PBE0 predicts that Si5C2O14 (space group P-4n2, #118) has a unit cell volume of 630.8 Å³ and a number of atoms in the cell of 42.
EAM (force field) predicts that Au4Ag (space group R-3m, #166) has a unit cell volume (hexagonal axes, 15 atoms) of 253.7 Å³.
LDA predicts that NaMgTeI (space group P3m1) has a unit cell volume of 126.3 Å³, a number of formula units Z of 1 and a volume per atom of 31.58 Å³.
HSE06 predicts that potassium tantalum oxide (space group Pm-3m, #221) has a unit cell volume of 63.43 Å³, a number of formula units Z of 1 and a volume per atom of 12.69 Å³.
MACE-MPA-0 (machine-learned potential) predicts that SrHfSe3 (space group Pm-3m) has a unit cell volume of 140.2 Å³ and a number of atoms in the cell of 5.
rVV10 gives Sr2SI2 (space group P-3m1, #164) a unit cell volume of 184.7 Å³ and a number of formula units Z of 1.
r2SCAN predicts that Au3CuIn (space group P3m1, #156) has a unit cell volume (5 atoms) of 96.74 Å³.
r2SCAN gives dicalcium nitride hydride (space group Fd-3m, #227) a unit cell volume (64 atoms) of 1018 Å³.
LDA gives zinc-blende ZnSe (space group F-43m, #216) a unit cell volume (8 atoms) of 173.7 Å³.
r2SCAN gives Sc4TaRu5 (space group P4/mmm) a unit cell volume of 161.7 Å³ and a number of atoms in the cell of 10.
PBEsol gives Cs3CdTe3 (space group C2/m, #12) a unit cell volume (Z = 4) of 1207 Å³ and a volume per atom of 43.12 Å³.
PET-MAD-S 1.6 (machine-learned potential) gives Ti2Ag (space group I4/mmm, #139) a unit cell volume (Z = 2) of 102.7 Å³.